Ga6As2PSb3 (#157); SevenNet-l3i5 (machine-learned potential); conventional cell volume: 312.0 Å³; number of formula units Z: 1; volume per atom: 26.00 Å³
ScMo5 (C2/m); MACE-MPA-0 (machine-learned potential); conventional cell volume (Z = 2): 196.6 Å³; volume per atom: 16.38 Å³